First-principles data

CuCo₅Zr₆ in Immm by r²SCAN -> unit cell volume (24 atoms) 400.3 Å³, volume per atom 16.68 Å³
Zr₅Ge₃ in P6₃/mcm by GGA-PBEsol -> unit cell volume (16 atoms) 309.0 Å³
Hg4MgS5 in R3m by GGA-PBEsol -> volume of the unit cell (hexagonal axes) 743.3 Å³, number of formula units Z 3
Al₂Co in Fm3̄m by SCAN -> unit cell volume (Z = 4) 173.7 Å³
Cu₄Ge₂Te₅Se in P1 by GGA-PBEsol -> unit cell volume 303.8 Å³, number of formula units Z 1
Sr2GaSbO6 in P4/mbm by MACE-MPA-0 (machine-learned potential) -> volume of the unit cell (Z = 2) 254.9 Å³, volume per atom 12.75 Å³
CsKCeBr6 in P-31c by r2SCAN+rVV10 -> volume of the unit cell (Z = 2) 769.5 Å³
TaVN2 in P-6 by GGA-PBEsol -> conventional cell volume 123.9 Å³, number of formula units Z 3
HgPb₃STe₃ in R3m by GGA-PBEsol -> unit-cell volume (hexagonal axes) 712.8 Å³, number of formula units Z 3, volume per atom 29.70 Å³
SnCdLi₂Br₆ in R3 by HSE -> cell volume V (hexagonal axes) 837.4 Å³, number of atoms in the cell 30
KSrRhF6 in P312 by HISS -> unit cell volume (9 atoms) 149.2 Å³
Zn₄Mg₂TeSSe₄ in C2/m by GGA-PBEsol -> unit cell volume (24 atoms) 465.3 Å³
SiSe2 in P3121 by MACE-MPA-0 (machine-learned potential) -> unit cell volume (Z = 3) 237.0 Å³
PbSrTe₂ in R3̄m by PET-OMat-S (machine-learned potential) -> volume of the unit cell (hexagonal axes) 443.8 Å³, number of atoms in the cell 12
Ir₂La₂Ca in P4/mbm by r²SCAN -> volume of the conventional unit cell (Z = 2) 251.9 Å³
AuPt₃Ca₄ in Pmm2 by r²SCAN -> unit cell volume 186.5 Å³, number of atoms in the cell 8, volume per atom 23.31 Å³
SnAl₃ in I4/mmm by PET-OMat-S (machine-learned potential) -> unit cell volume (8 atoms) 157.9 Å³, volume per atom 19.74 Å³
C₁₁H₁₀N₂O₅S in P1̄ by r2SCAN+rVV10 -> volume of the unit cell 571.3 Å³, number of formula units Z 2
K3Ca2F7 in I4/mmm by PET-MAD-S 1.6 (machine-learned potential) -> unit cell volume 427.0 Å³, number of formula units Z 2, volume per atom 17.79 Å³
TiLu₂O₅ in Cmcm by r2SCAN+rVV10 -> unit cell volume 440.0 Å³, number of formula units Z 4
NbW2Mo8 in C2/m by r²SCAN -> cell volume (22 atoms) 350.2 Å³, volume per atom 15.92 Å³
In₅AgLa in P4/mmm by SCAN -> volume of the unit cell 179.2 Å³, number of atoms in the cell 7, volume per atom 25.60 Å³
NiLuB₄ in Pbam by r²SCAN -> cell volume (24 atoms) 220.6 Å³
NbTiCaSrO₆ in F4̄3m by r2SCAN+rVV10 -> volume of the unit cell (40 atoms) 489.6 Å³